Calculated properties

Rh-Pt-In compound Rh2PtIn (#139) | r²SCAN | plasma frequency 3.76 eV | √⟨v_F²⟩ 3.04 ×10⁵ m/s | resistivity–mean free path product (ρλ) 13.1 ×10⁻¹⁶ Ω m² | lowest Drude plasma frequency 3.67 eV | ħω_p (max) 3.81 eV | ρλ along the most favorable axis 12.0 ×10⁻¹⁶ Ω m²
La4SnSb2Te (I-4m2) | r2SCAN+rVV10 | plasma frequency 1.46 eV | √⟨v_F²⟩ 4.19 ×10⁵ m/s | resistivity–mean free path product (ρλ) 101 ×10⁻¹⁶ Ω m² | lowest Drude plasma frequency 1.45 eV | ħω_p (max) 1.47 eV | ρλ along the most favorable axis 96.0 ×10⁻¹⁶ Ω m²
Mn3Al9Ge (manganese aluminum germanide) (#194) | r²SCAN | plasma frequency 2.28 eV | √⟨v_F²⟩ 2.39 ×10⁵ m/s | resistivity–mean free path product (ρλ) 25.0 ×10⁻¹⁶ Ω m² | lowest Drude plasma frequency 2.18 eV | ħω_p (max) 2.33 eV | ρλ along the most favorable axis 24.5 ×10⁻¹⁶ Ω m²
Th6Mn23-type Fe23Yb6 | r²SCAN | plasma frequency 2.73 eV | √⟨v_F²⟩ 1.69 ×10⁵ m/s | resistivity–mean free path product (ρλ) 21.5 ×10⁻¹⁶ Ω m² | spin polarization P of the electric current 77 %
Mg6Sn5Bi (Immm) | r²SCAN | plasma frequency 8.42 eV | √⟨v_F²⟩ 13.0 ×10⁵ m/s | resistivity–mean free path product (ρλ) 9.33 ×10⁻¹⁶ Ω m² | lowest Drude plasma frequency 6.72 eV | ħω_p (max) 9.41 eV | ρλ along the most favorable axis 7.82 ×10⁻¹⁶ Ω m²
Sr-Rh-Cu-Sn compound Sr2RhCu3Sn4 (#115) | r²SCAN | plasma frequency 4.80 eV | √⟨v_F²⟩ 6.51 ×10⁵ m/s | resistivity–mean free path product (ρλ) 14.7 ×10⁻¹⁶ Ω m² | lowest Drude plasma frequency 2.17 eV | ħω_p (max) 5.67 eV | ρλ along the most favorable axis 10.6 ×10⁻¹⁶ Ω m²
SmMgPt (P-62m) | r²SCAN | plasma frequency 3.49 eV | √⟨v_F²⟩ 3.47 ×10⁵ m/s | resistivity–mean free path product (ρλ) 15.5 ×10⁻¹⁶ Ω m² | lowest Drude plasma frequency 2.89 eV | ħω_p (max) 4.47 eV | ρλ along the most favorable axis 9.94 ×10⁻¹⁶ Ω m²
Zr-Ti-Rh compound ZrTi5Rh6 (#65) | r²SCAN | plasma frequency 4.16 eV | √⟨v_F²⟩ 3.50 ×10⁵ m/s | resistivity–mean free path product (ρλ) 11.9 ×10⁻¹⁶ Ω m² | lowest Drude plasma frequency 3.73 eV | ħω_p (max) 4.69 eV | ρλ along the most favorable axis 8.24 ×10⁻¹⁶ Ω m²